Calculated properties

[r²SCAN] ZrLiRbS3 (P2_1/m, no. 11): Li NQCC (absolute value) = 0.021 MHz, highest-frequency Li NQR line = 0.011 MHz, EFG Vzz (Zr) = -3.57 ×10²¹ V/m², zirconium electric field gradient (EFG) asymmetry parameter = 0.67, Zr NQCC (absolute value) = 15.2 MHz, highest-frequency Zr NQR line = 4.25 MHz
[r2SCAN with the coupling to phonons] Al12RhY4 (Im-3m, no. 229): Sommerfeld constant from r2SCAN with any spin-orbit coupling correction included = 11.26 mJ/(mol K²)